DFT results

MS0 gives FrRb3TeSe in I212121 a mixing energy relative to FrRb3Te2 and FrRb3Se2 in the P-4m2 structure of 5.847 meV atom⁻¹.